rock-salt hafnium carbide
functional: r2SCAN+rVV10
density: 12.74 g/cm³
cohesive energy: 8.32 eV/atom
states at Fermi level: 0.12 per eV per atom
experiment: density 12.65 g/cm³ (ceramic), cohesive energy 8.05 eV per atom (cubic, atomization energy from thermochemical data at 298 K)

LiCrSe$_{2}$ [P-3m1, No. 164]
functional: r2SCAN+rVV10
density: 4.95 g/cm³
energy above competing phases: -65 meV/atom
cohesive energy: 3.81 eV/atom

Li$_{4}$Mg$_{2}$AlSi [R-3m, No. 166]
functional: r2SCAN
density: 1.59 g/cm³
cohesive energy: 2.40 eV/atom
states at Fermi level: 0.206 per eV per atom

RuCoSi2 [P4/mmm]
functional: PET-OMAD-S (machine-learned potential)
bulk modulus: 241 GPa